DFT results

We ran r2SCAN on B27-titanium monoboride (T/K = 300) and found that its 50% thermal conductivity accumulation frequency is 147 cm^-1 and its 90% thermal conductivity accumulation frequency is 220 cm^-1.
When BaCr10O15 (Cmce) is calculated with r2SCAN, the Weiss temperature θ_W is -206 K.
We ran r2SCAN on LaPdAlSi2 (I-4m2) and found that its real dielectric function ε_1(633 nm) is 3.6 and its imaginary part of the dielectric constant at a wavelength of 633 nm is 17.
We ran r²SCAN+D3(BJ)-ATM on BaGaAlTe4 (P4/nbm) and found that its average volume per atom is 35.0 Å^3/atom.
When SrZn2O3 (Immm) is calculated with r²SCAN+U, scaled to measurement, the Mn²⁺ emission energy (r2SCAN+U) is 1.68 eV.
When Pb3Sn3Se2Te4 (C2/m) is calculated with PET-MAD-S 1.6 (machine-learned potential), the formation energy per atom is -0.44 eV atom⁻¹.
When La3BiIn4O12 (Pm) is calculated with LDA, the average volume per atom is 13.7 Å^3/atom.
We ran r2SCAN on La4Ag3Sn (I4/mmm) and found that its mean atomic spin moment of lanthanum including its induced spin density is 0.18 μ_B.
We ran r²SCAN with HSE06 band edges on a missing O atom (VO) in LaAgOTe (P4/nmm) (in the growth regime where the defect forms most readily) (remark: further charges may be stable) and found that its energy of formation for net charge +2 with the electron chemical potential at the VBM is 0.45 eV, its energy of formation for net charge +1 with the electron chemical potential at the VBM is 1.06 eV and its energy of formation for net charge 0 with the electron chemical potential at the VBM is 2.65 eV.
We ran r2SCAN on RbK(NO3)2 (C2/c) and found that its average volume per atom is 17.1 Å^3/atom.
We ran PBEsol on U2CuAuSn2 (P-6m2) (1 + 1 superlattice) and found that its ρ is 13.40 g/cm3, its nearest-neighbor distance averaged over all atoms is 2.760 Å, its lattice parameter along the a axis is 4.916 Å, its length of lattice vector c is 5.766 Å, its Cu–neighbour distance averaged over the 11 closest atoms is 3.001 Å and its Au–neighbour distance averaged over the 11 closest atoms is 3.070 Å.
We ran r²SCAN+SOC on Ba4Fe2S4I5 (I4/m) and found that its MAE/V is 0.11 MJ/m³ and its magnetocrystalline anisotropy energy is 0.17 meV per magnetic atom.
When Zr5BiP2 (I4/mcm) is calculated with r2SCAN, the real dielectric function ε_1(633 nm) is -0.98 and the imaginary part of the dielectric constant at a wavelength of 633 nm is 17.
We ran r2SCAN on AuInHfO5 (P1) and found that its formation energy per atom is -2.02 eV atom⁻¹.
We ran r2SCAN on the (0001) surface of Hf5Al2C3 (R-3m) (ending in Hf over C) and found that its workfunction is 4.69 eV.
We ran HSE06 on an Al atom occupying a Ge lattice site (AlGe) in MgYGe (I4/mmm) (substitution level 1/10) and found that its substitutional energy is 1.57 eV.
When NiB deposited on β-Ga2O3 (001) is calculated with r2SCAN, the interfacial energy is 1.25 J/m².
We ran r2SCAN on CaY2O4 (Pnma) and found that its modulus of elasticity in shear is 64 GPa and its Young's modulus is 159 GPa.
When NaBaIrH6 (F-43m) is calculated with HSE06 with spin-orbit coupling, the HSE06 k-linear spin-splitting coefficient at the CBM is 0.20 eV Å, the Rashba contribution to the spin texture at the conduction band edge (HSE06) is 0.00 %, the single-axis share of the spin texture at the conduction band minimum in HSE06 is 50 %, the overall proportion of CBM spin polarization along one axis from HSE06 is 33 %, the valley splitting Δ_v of the valence band edge at the HSE06 level is 0.000 meV and the E_g^dir − E_g (HSE06+SOC) is 0.09 eV.
We ran HSE06 on LuYCu2O4 (P-3m1) and found that its theoretical electronic band gap is 3.99 eV.
When the vacancy–Si complex (VGe–SiGe) in α-quartz germania is calculated with r2SCAN (remark: Si_Ge–v_Ge(-4) may not be converged; Si_Ge–v_Ge can rearrange into a lower defect; v_Ge(-4) may not be converged; v_Ge can rearrange into a lower defect), the binding energy (isolated defects minus complex) for Si(Ge)^{0} + V(Ge)^{4-} → (Si(Ge)-V(Ge))^{4-} is -0.39 eV.
When Rb2TlInO4 (P2/m) is calculated with r2SCAN, the m*_DOS (electrons) is 0.31 m₀, the N_c at 300 K is 4.4e+18 cm⁻³, the E_CB2 − E_CB1 is 3.16 eV, the effective hole mass is 2.0 m₀, the hole DOS effective mass is 3.1 m₀ and the effective density of states at the valence band edge at 300 K is 1.4e+20 cm⁻³.
When LaCoGe3 (I4mm) is calculated with r2SCAN, the mean atoms-in-molecules (AIM) basin volume for La is 21.0 Å³, the mean atoms-in-molecules (AIM) basin volume for Co is 14.3 Å³ and the mean atoms-in-molecules (AIM) basin volume for Ge is 19.2 Å³.
We ran r²SCAN+rVV10 on a neutral O vacancy (site 3 of 4) in FePO4 (P-1) (36-atom cell) and found that its total magnetic moment per cell is 0.000 μ_B and its maximum atom-resolved spin moment is 3.976 μ_B.
When KAgO2 (Pmmm) is calculated with r2SCAN, the r²SCAN energy gap without spin-orbit interaction is 0.98 eV.
When Ba4MgAg3 (Pmm2) is calculated with r2SCAN, the Ba 5p electron count per atom (filled states) is 6.0, the mean energy of the filled barium 5p states measured from the Fermi level is -14.49 eV, the Ag 4d electron count per atom (filled states) is 9.9 and the mean energy of the filled silver 4d states measured from the Fermi level is -4.89 eV.
When KPuO(PO4) (C2/c) is calculated with r2SCAN, the formation energy per atom is -2.85 eV atom⁻¹.
When Cr5Rh6Pt (Immm) is calculated with r2SCAN, the maximum sphere-projected spin moment is 2.88 μ_B.
When Ga6N5As (P31m) is calculated with GAM, the theoretical minimum direct energy gap is 0.856 eV.
We ran r²SCAN with hybrid band edges on the AlYO3/GaAs heterojunction (remark: a learned potential made the glass; this method failed its lab check) and found that its conduction band offset (CBO, AlYO3 relative to GaAs) is 2.01 eV and its valence band offset (VBO, barrier for holes) is 3.177 eV.
When cubic TiN (100)/rhombohedral KBiS2 (10-14) is calculated with r²SCAN+rVV10, the minimum atom–atom distance between film and substrate is 2.46 Å and the interfacial dipole shift is -0.596 eV.
When C8H6ClNO4 (P-1) is calculated with r²SCAN+rVV10, the m*_DOS (electrons) is 6.1 m₀, the N_c at 300 K is 3.8e+20 cm⁻³, the E_CB2 − E_CB1 is 0.07 eV, the effective hole mass is 9.5 m₀, the hole DOS effective mass is 9.5 m₀ and the effective density of states at the valence band edge at 300 K is 7.3e+20 cm⁻³.